* Pr₄NiSb₄ (space group P4̄3m, #215): r²SCAN (remark: 4f moments left out) total magnetic moment 0.00 μB/formula unit
* Tl₃Zn₂Ta₃O₁₄ (space group R3̄m, #166): r2SCAN+rVV10 total magnetic moment 0.00 μB/formula unit
* VAg4Au4 (space group I4/mmm): r²SCAN total magnetic moment 0.00 μB/formula unit
* ScTi2MnRu4 (space group I41/amd): r²SCAN total magnetic moment 0.00 μB/formula unit
* GdAg₂ (space group I4/mmm, #139): HSEsol (remark: in its own antiferromagnetic order) total magnetic moment 0.00 μB/formula unit
* RbBOF₂ (space group Cmc2₁, #36): r²SCAN total magnetic moment 0.00 μB/formula unit
* GaAl₄Ge₃Te₄ (space group Pmn2₁, #31): r2SCAN+rVV10 total magnetic moment 0.00 μB/formula unit
* Sr₂Pb₂EuCu₃O₈ (space group P4/mmm, #123): r²SCAN total magnetic moment 0.00 μB/formula unit
* Ti₂FeNi₉ (space group P4/mmm, #123): optB88-vdW total magnetic moment 4.72 μB/formula unit
* LuGa₃ (space group P6₃/mmc, #194): r²SCAN total magnetic moment 0.00 μB/formula unit
* BiCrGeO₅ (space group Pbam, #55): r²SCAN total magnetic moment 0.00 μB/formula unit
* YZr₂Fe (space group Immm, #71): r²SCAN total magnetic moment 0.00 μB/formula unit
* babingtonite (Ca₂Fe₂Si₅O₁₄(OH)): r2SCAN+U total magnetic moment 0.00 μB/formula unit
* polydymite (trinickel tetrasulfide): optB88-vdW total magnetic moment 0.00 μB/formula unit
* Li3MgPdAu3 (space group R-3m): r²SCAN total magnetic moment 0.00 μB/formula unit
* Cs₃Ca₂Br₇ (space group I4/mmm, #139): r2SCAN+rVV10 total magnetic moment 0.00 μB/formula unit
* Hf₃Os₂Bi (space group P4/mmm, #123): r²SCAN total magnetic moment 0.00 μB/formula unit
* Zr₄O₅N₂ (space group Cc, #9): r²SCAN total magnetic moment 0.00 μB/formula unit
* NaCd₆Al₅As₄S₈ (space group R3m, #160): r2SCAN+rVV10 total magnetic moment 0.00 μB/formula unit
* BaSrY2S5 (space group Pbam): r²SCAN total magnetic moment 0.00 μB/formula unit
* Lu₄N₃ (space group Pm3̄m, #221): r²SCAN total magnetic moment 0.00 μB/formula unit
* Os₁₂Ir₅B₁₇ (space group P3m1, #156): r²SCAN total magnetic moment 0.00 μB/formula unit
* V₂MnPd₈ (space group C2/m, #12): GGA-PBEsol (remark: doubtful) total magnetic moment 2.24 μB/formula unit
* V2Mn3Ga (space group Cmmm): r²SCAN total magnetic moment 4.18 μB/formula unit